Calculated properties

Q: What does DFT (PBEsol) give for RaAgPoF (No. 129)?
A: The atomic volume is 26.3 Å^3/atom.